DFT results

Hf₄Ru intermetallic (I4/m, tetragonal) was studied in PBEsol+DMFT, where its Sommerfeld coefficient equals 16.280 mJ/(mol K²).

Within PBEsol+DMFT, V₅Ge₃ (vanadium germanide) (P6₃/mcm, hexagonal) is found to have a Sommerfeld coefficient of 28.936 mJ/(mol K²).

Within PBEsol+DMFT, VWS3Se (P3m1) (at 2 GPa) is found to have a Sommerfeld coefficient of 12.114 mJ/(mol K²).

CoNiRu₄ intermetallic (P4/mmm, tetragonal) was studied in PBEsol+DMFT, where its Sommerfeld coefficient equals 23.706 mJ/(mol K²).

Within PBEsol+DMFT, CoNi3Ag2 (P2/m) (on the lattice of CoNi3Cu2) is found to have a Sommerfeld coefficient of 86.58 mJ/(mol K²).

Within PBEsol+DMFT, FeZn₂Al₆ intermetallic (P6̄2m, hexagonal) is found to have a Sommerfeld coefficient of 11.808 mJ/(mol K²).

The (1 0 0) surface plane of Co₃Ni₈ intermetallic (C2/m, monoclinic) (7.5 Å thick film) was studied in PBEsol+DMFT, where its Sommerfeld coefficient equals 307.9 mJ/(mol K²).

TiNb₂Mn₃ intermetallic (P4/mmm, tetragonal) (uniaxial strain ∥ [001]: +3.6%) was studied in PBEsol+DMFT, where its Sommerfeld coefficient equals 18.918 mJ/(mol K²).

Within PBEsol+DMFT, Ni₃Se₄ (nickel selenide) (C2/m, monoclinic) (lattice parameters set to Pd₃Se₄ values) is found to have a Sommerfeld coefficient of 15.225 mJ/(mol K²).

FeSi₂ (iron silicide) (Fm3̄m, cubic) (+1.5% biaxial strain parallel to (111), zero out-of-plane strain) was studied in PBEsol+DMFT, where its Sommerfeld coefficient equals 9.741 mJ/(mol K²).

Within PBEsol+DMFT, the (0001) surface of Mg2RuIn (P63/mmc) (4.2 Å film) is found to have a Sommerfeld coefficient of 15.996 mJ/(mol K²).

Within PBEsol+DMFT, Ni₂Cu₃Au₃ intermetallic (P2/m, monoclinic) is found to have a Sommerfeld coefficient of 22.240 mJ/(mol K²).

RhPtAl₂ intermetallic (Pmmm, orthorhombic) was studied in PBEsol+DMFT, where its Sommerfeld coefficient equals 2.624 mJ/(mol K²).

LaCoSi₂ (lanthanum cobalt silicide) (Cmcm, orthorhombic) was studied in PBEsol+DMFT, where its Sommerfeld coefficient equals 12.796 mJ/(mol K²).

Within PBEsol+DMFT, Ti₆CrGa₅ intermetallic (Immm, orthorhombic) is found to have a Sommerfeld coefficient of 19.98 mJ/(mol K²).

CoCu₅ intermetallic (C2/m, monoclinic) was studied in PBEsol+DMFT, where its Sommerfeld coefficient equals 36.324 mJ/(mol K²).

CaNi2SiAs (I4mm) was studied in PBEsol+DMFT, where its Sommerfeld coefficient equals 8.890 mJ/(mol K²).

HfTi2Ga2 (P4/mbm) was studied in PBEsol+DMFT, where its Sommerfeld coefficient equals 14.815 mJ/(mol K²).

Within PBEsol+DMFT, TaVN₂ (tantalum vanadium nitride) (Pmm2, orthorhombic) is found to have a Sommerfeld coefficient of 0.692 mJ/(mol K²).

Within PBEsol+DMFT, Hf₂ZrRh intermetallic (P4/mmm, tetragonal) is found to have a Sommerfeld coefficient of 9.004 mJ/(mol K²).

InPd₄BiSb₂ (indium palladium bismuth antimonide) (Cc, monoclinic) was studied in PBEsol+DMFT, where its Sommerfeld coefficient equals 7.136 mJ/(mol K²).

Sc₄RhCo₂Hg intermetallic (R3̄m, rhombohedral) (ε_biax = -2.4% in the (0001) plane) was studied in PBEsol+DMFT, where its Sommerfeld coefficient equals 16.288 mJ/(mol K²).

NiGe₂ (nickel germanide) (Fm3̄m, cubic) was studied in PBEsol+DMFT, where its Sommerfeld coefficient equals 2.817 mJ/(mol K²).

Within PBEsol+DMFT, Nb₂W₅ intermetallic (R3̄m, rhombohedral) (ε_biax = -2% in the (112̄0) plane) is found to have a Sommerfeld coefficient of 7.119 mJ/(mol K²).